Calculated properties

We ran DFT (r2SCAN) on rhombohedral Sr$_{2}$PdZnAl$_{6}$ (R$\bar{3}$, no. 148) and found that its principal component of the electric field gradient at the aluminum site is -1.90 ×10²¹ V/m², its asymmetry parameter of the electric field gradient at Al is 0.23, its unsigned quadrupole coupling constant (QCC) of Al is 6.74 MHz and its highest Al NQR frequency is 2.00 MHz. We ran r2SCAN+rVV10 on monoclinic YSb$_{3}$Te$_{6}$ (P2$_{1}$/m, no. 11) and found that its formation energy per atom is -0.5 eV per atom.